Simulation summary

rhombohedral perovskite barium cerium oxide, element: O, temperature: 1200, vacancies: 2 | PET-OMat corrected by r²SCAN+U, by classical dynamics | log10 of the O tracer diffusion coefficient (or its upper bound) at 1200 K with 2% O vacancies, from MD with a DFT-corrected potential -6.27 cm²/s | base-10 logarithm of the partial ionic conductivity of oxygen at 1200 K with 2% of O sites unoccupied (value or upper bound) -0.83 log₁₀ of S/cm | O diffusion activation energy E_a (2% of O sites vacant, MD with a DFT-corrected MLIP) 0.42 eV